Computed values

r2SCAN run on ScZn2 (space group Imma) finished: ΔE_hull = 0.0 meV per atom, energy of cohesion = 2.73 eV/atom, total DOS at the Fermi energy = 0.49 per eV per atom, unenhanced Sommerfeld coefficient γ = 3.48 mJ/(mol K²), theoretical density = 5.68 g/cm³
r2SCAN run on Zr3Ti2Au3 (space group P6_3/mcm) finished: ΔE_hull = 12 meV per atom, energy of cohesion = 5.07 eV/atom, total DOS at the Fermi energy = 0.69 per eV per atom, unenhanced Sommerfeld coefficient γ = 12.96 mJ/(mol K²), theoretical density = 10.35 g/cm³, energy of formation including the spin-orbit interaction = -0.530 eV/atom